Calculated properties

| compound | symmetry | system | theory | remark | result |
|---|---|---|---|---|---|
| ZnSnF6 (zinc hexafluorostannate) | R-3, #148 | - | r²SCAN | - | mean on site force constant (Zn) 174 N/m; mean on site force constant (Sn) 560 N/m; mean on site force constant (F) 138 N/m |
| CsAgHfSe2S | P21/m | - | DD-RSH-CAM with spin-orbit coupling | - | theoretical excess of the least direct gap over the band gap by DD-RSH-CAM 0.07 eV |
| Sc2Mn4Cu3C3 | C2/c | - | r²SCAN | - | mean Bader charge (Sc) 1.66 e; mean Bader charge (Mn) 0.76 e; mean Bader charge (Cu) -0.61 e; mean Bader charge (C) -1.51 e |
| HfCo4Rh | F-43m, #216 | - | r²SCAN | - | reflectance (450 nm) 57 %; reflectance (550 nm) 54 %; reflectance (633 nm) 61 %; reflectance (650 nm) 62 % |
| HfTi2Pd9 | P4/mmm, #123 | - | r²SCAN | - | net spin moment (with spin-orbit coupling) 0.13 μB per formula unit |
| SrRuSi2 | P21/m, #11 | - | r²SCAN | - | volume 19 Å³ per atom |
| AgMg2GaTe4 | I-42m | - | HSE06 | - | theoretical band gap 2.2 eV |
| Ho(10-10)/PtP2(100) interface | - | - | r2SCAN+rVV10 with HSE06 band edges | this method failed a lab check: a barrier's change between two metals on one substrate; 4f levels left out | electron barrier 0.961 eV; hole barrier 0.796 eV |
| Cu3Au(111) on GaN(10−10) (wurtzite structure) | - | - | r2SCAN+rVV10 with HSE06 band edges | - | electron barrier 1.53 eV |
| PuSn2 | I41/amd, #141 | - | r²SCAN | - | bulk modulus 60 GPa |
| FeF3 (iron(III) fluoride) | Fd-3m, #227 | evaluated at temperature T = 600 K | r2SCAN+U | - | frequency below which heat is carried (50%) 60 cm-1; frequency below which heat is carried (90%) 255 cm-1 |
| Sr3Mn2GaO9 | P-3m1, #164 | - | r2SCAN+U | - | magnetic moment 0.5 μB per atom |
| YHSe | P-6m2, #187 | holes | r2SCAN + spin-orbit coupling | - | highest power factor over relaxation time (300 K) 2.9 ×10¹⁰ W/(m K² s); highest power factor over relaxation time (600 K) 7.7 ×10¹⁰ W/(m K² s); highest power factor over relaxation time (900 K) 16 ×10¹⁰ W/(m K² s) |
| KPbAcO3 | P21/m, #11 | - | r2SCAN+rVV10 | - | formation energy -2.3 eV per atom |
| CrGeSe3 | R-3, #148 | - | r2SCAN+rVV10 | - | bulk modulus 38 GPa |
| Ge5SnS4Se2 | P-3m1 | - | PET-OMAD-S (machine-learned potential) | - | shear modulus (Hill average) 31.20 GPa; Young's modulus (Hill average) 80.71 GPa; elastic constant C11 102.9 GPa; elastic constant C12 31.79 GPa; elastic constant C13 56.63 GPa; elastic constant C33 93.00 GPa |
| Ruddlesden-Popper K3Ni2F7 | - | - | r2SCAN+U | - | theoretical least direct gap 5.23 eV |
| BiMnSbO6 | P42nm, #102 | - | r2SCAN+U | - | states at Fermi level with spin-orbit coupling 0.15 per eV per atom |
| Ag5Br8 | C2/m, #12 | - | HSE06 | - | sizes of the largest moments within atomic spheres (Ag) 0.27 μB; sizes of the largest moments within atomic spheres (Br) 0.23 μB |
| bixbyite In2O3 | Ia-3 | - | B3LYP | - | static dielectric constant 11 |
| BaMo2(PO4)3 | Cc, #9 | - | r2SCAN+U | without LO-TO splitting | highest zone-center phonon 1213 cm⁻¹ |
| BaAu2GeTe4 | I222, #23 | - | HSE06 | - | bulk modulus 22 GPa |
| CaZn3Si2 | C2/m | - | r²SCAN | - | resistivity times mean free path along worst axis 45.5 ×10⁻¹⁶ Ω m² |
| Y3ScIn12 | P4/mmm, #123 | - | r²SCAN | - | formation energy -0.5 eV per atom |
| BeAl2SiAs4 | I-42m | - | GGA-PBEsol | - | bulk modulus 76 GPa |
| V2MoRh | P4/mmm | - | r²SCAN | - | magnon bandwidth 192 meV |
| Ag3Te2S | Cmcm, #63 | - | r2SCAN+rVV10 | - | theoretical band gap with spin-orbit coupling 0.00 eV |
| 3R-copper scandium oxide | - | nitrogen at the oxygen position, optimal growth conditions for forming the defect | r2SCAN with HSE06 band edges | further charges may be stable | formation energy with Fermi level at valence band top (charge 0) 4.25 eV; formation energy with Fermi level at valence band top (charge -1) 4.99 eV |
| VMoIrPt | Pmmm, #47 | - | r²SCAN | - | states at the Fermi level 0.51 per eV per atom |
| Al3Si10P3 | Pmm2, #25 | carriers: holes | PBEsol, with HSE06's band energies | - | hole mobility from full matrix elements, along the best axis 820 cm²/(V s); weighted hole mobility, the mobility times the density-of-states mass to the power 3/2 320 cm²/(V s); momentum relaxation time of holes 91 fs; size of the Seebeck coefficient with 10¹⁸ holes per cm³, by that model 380 μV/K; holes' density-of-states mass on HSE06's bands 0.83 mₑ |
| TaCo5Ga4 | P4/mmm | - | r²SCAN | - | electrons per atom (filled shells, Ga 4p) 2.4; band centre from the Fermi level (filled shells, Ga 4p) -4.53 eV |
| HfNb2Te2 | I4/mmm | - | r2SCAN+rVV10 | - | colour CIELAB (L*) 73; colour CIELAB (a*) -4; colour CIELAB (b*) -2; colour CIELAB (C*) 4 |